Calculated properties

According to r2SCAN+SOC, Ni14RuIr [Amm2, orthorhombic] has a μ₀M_spin of 0.73 T.
According to r2SCAN meta-GGA, Cs2Tl3Sb [C2/c] has an EFG tensor eigenvalue Vzz for Cs of -3.90 ×10²¹ V/m², a η of the EFG at Cs of 0.78, a magnitude of CQ(Cs) of 0.323 MHz, a highest Cs NQR frequency of 0.065 MHz, an EFG tensor eigenvalue Vzz for Sb of -16.1 ×10²¹ V/m² and a η of the EFG at Sb of 0.82.
According to r2SCAN+U, BaNi2F6 [P-31m] has a calculated density of 4.48 g/cc and a decomposition energy (negative if stable) of 28 meV per atom.
At the r2SCAN meta-GGA level, La3Cu2Ge3 [Cmcm, orthorhombic] shows an ε2^inter(0.5 eV) of 34, an ε2^inter(0.75 eV) of 24, an ε2^inter(1 eV) of 18, an ε2^inter(1.25 eV) of 19, an ε2^inter(1.5 eV) of 20 and an ε2^inter(2 eV) of 18.